{"compound": "orthorhombic LaGaO3", "space_group": "Pnma", "method": "hybrid DFT (HSE06)", "unit cell volume [Å³]": 236.0, "number of atoms in the cell": 20, "volume per atom [Å³]": 11.80}
{"compound": "K2NaZn2H5C4O14", "space_group": "P21/c", "method": "r2SCAN+rVV10", "volume of the unit cell [Å³]": 578.5, "number of formula units Z": 2}
{"compound": "chalcopyrite BeSiN2", "method": "DFT (r2SCAN)", "unit-cell volume (16 atoms) [Å³]": 133.4}
{"compound": "Ni4Zn3Ge", "space_group": "Fmmm", "method": "PET-OMat-S (machine-learned potential)", "cell volume (Z = 4) [Å³]": 388.3}
{"compound": "SrAcAlTiO6", "space_group": "R3m", "method": "hybrid DFT (HSE06)", "volume of the conventional unit cell (hexagonal axes) [Å³]": 697.2, "number of formula units Z": 6}
{"compound": "IrSbP", "space_group": "P21/c", "method": "DFT (r2SCAN)", "cell volume (Z = 4) [Å³]": 224.1}
{"compound": "AgGaCr4S8", "space_group": "F-43m", "method": "DFT (r2SCAN)", "volume of the unit cell (56 atoms) [Å³]": 1030}
{"compound": "NH4BeF3", "space_group": "P21/c", "method": "r2SCAN+rVV10", "cell volume [Å³]": 316.4, "number of formula units Z": 4}
{"compound": "BeTiF6", "space_group": "Fm-3m", "method": "DFT (r2SCAN)", "unit cell volume (32 atoms) [Å³]": 375.4}
{"compound": "H3B7O9", "space_group": "R3", "method": "DFT (PBE)", "unit cell volume (hexagonal axes) [Å³]": 1581, "number of formula units Z": 3}
{"compound": "bcc Fe", "space_group": "Im-3m", "method": "DFT (PBEsol)", "cell volume V (2 atoms) [Å³]": 21.94}
{"compound": "Li5Mg3", "space_group": "Cmmm", "method": "PET-OMAD-S (machine-learned potential)", "unit-cell volume [Å³]": 318.2, "number of atoms in the cell": 16, "volume per atom [Å³]": 19.89}
{"compound": "Ti8Fe3Ag", "space_group": "P4/mmm", "method": "DFT (r2SCAN)", "cell volume V [Å³]": 177.9, "number of formula units Z": 1}
{"compound": "rutile VO2", "space_group": "P42/mnm", "method": "DFT (PBE)", "unit cell volume (6 atoms) [Å³]": 59.85}
{"compound": "face-centered cubic Al", "method": "MACE-MPA-0 (machine-learned potential)", "unit cell volume [Å³]": 65.88, "number of atoms in the cell": 4}
{"compound": "InNiF3", "space_group": "Pm-3m", "method": "DFT (r2SCAN)", "volume of the unit cell (5 atoms) [Å³]": 67.53, "volume per atom [Å³]": 13.51}
{"compound": "BaBrO2(ClO2)", "space_group": "Cm", "method": "DFT (r2SCAN)", "cell volume (Z = 2) [Å³]": 267.0, "volume per atom [Å³]": 19.07}
{"compound": "Nb7Pt6", "space_group": "R-3m", "method": "DFT (PBEsol)", "unit cell volume (hexagonal axes, 39 atoms) [Å³]": 644.3}
{"compound": "Li2LaGaS4", "space_group": "I-42m", "method": "hybrid DFT (HSE06)", "volume of the conventional unit cell (16 atoms) [Å³]": 318.2}
{"compound": "Rb3CuF6", "space_group": "P21/c", "method": "DFT (r2SCAN)", "volume of the conventional unit cell (20 atoms) [Å³]": 358.2}
{"compound": "CdSc2S4", "space_group": "P-42m", "method": "DFT (r2SCAN)", "unit cell volume [Å³]": 185.4, "number of formula units Z": 1}
{"compound": "Hf3TiCN3", "space_group": "Amm2", "method": "HISS+SOC", "unit cell volume [Å³]": 179.2, "number of atoms in the cell": 16}
{"compound": "Hf4Mn2Fe5Co", "space_group": "C2/m", "method": "MACE-MPA-0 (machine-learned potential)", "volume of the unit cell [Å³]": 340.6, "number of formula units Z": 2}
{"compound": "trigonal K2GeF6", "method": "DFT (r2SCAN)", "conventional cell volume [Å³]": 125.7, "number of formula units Z": 1}